| Formula | Symmetry | Theory | Result |
|---|---|---|---|
| CSi9Ti15 | P6_3mc | r²SCAN | E_hull 0.0 meV per atom; E_coh 5.65 eV per atom; Fermi-level density of states 0.58 per eV per atom; bare electronic specific heat coefficient γ 34.2 mJ/(mol K²); ρ 4.43 g/cc |
| AsBi3Te4Y8 | R-3m | r2SCAN+rVV10 | E_hull 23 meV per atom; E_coh 4.92 eV per atom; Fermi-level density of states 0.43 per eV per atom; bare electronic specific heat coefficient γ 16.2 mJ/(mol K²); ρ 6.83 g/cc; E_form (SOC) -1.441 eV per atom |
| C2Fe5Mn5Si2 | Cmcm | r²SCAN | E_hull 38 meV per atom; E_coh 4.71 eV per atom; Fermi-level density of states 0.46 per eV per atom; bare electronic specific heat coefficient γ 15.3 mJ/(mol K²); ρ 6.85 g/cc |
| As3Ge3Ti10 | P-62m | r²SCAN | E_hull 14 meV per atom; E_coh 5.06 eV per atom; Fermi-level density of states 0.68 per eV per atom; bare electronic specific heat coefficient γ 25.4 mJ/(mol K²); ρ 6.01 g/cc |
| CaNiTa2N4 | Cmcm | r²SCAN | E_hull 119 meV per atom; E_coh 6.33 eV per atom; Fermi-level density of states 0.25 per eV per atom; bare electronic specific heat coefficient γ 4.64 mJ/(mol K²); ρ 9.65 g/cc; E_form (SOC) -1.095 eV per atom |
| ScPtAlSi | C2/m | r²SCAN | E_hull 71 meV per atom; E_coh 5.49 eV per atom; Fermi-level density of states 0.27 per eV per atom; bare electronic specific heat coefficient γ 2.52 mJ/(mol K²); ρ 7.49 g/cc; E_form (SOC) -0.993 eV per atom |
| Ag3GaZn7 | P3m1 | r²SCAN | E_hull 99 meV per atom; E_coh 1.92 eV per atom; Fermi-level density of states 0.26 per eV per atom; bare electronic specific heat coefficient γ 6.8 mJ/(mol K²); ρ 7.99 g/cc |
| Y2IrPt3Al4 | P-4m2 | r²SCAN | E_hull 15 meV per atom; E_coh 5.85 eV per atom; Fermi-level density of states 0.63 per eV per atom; bare electronic specific heat coefficient γ 14.9 mJ/(mol K²); ρ 9.76 g/cc; E_form (SOC) -1.166 eV per atom |